According to r²SCAN+rVV10, Ba6Bi3P [P21/c] has an effective mass of holes in the b direction of 2.6 m₀, a hole effective mass along the c axis of 2.7 m₀ and a hole effective mass perpendicular to the bc plane of 3.4 m₀.

According to r²SCAN+rVV10, Sb$_3$AsS$_6$ [#26] has an a-axis hole mass m$_h$,a of 1.3 m₀, a hole effective mass along the c axis of 1.8 m₀ and an effective mass of holes in the b direction of 2.0 m₀.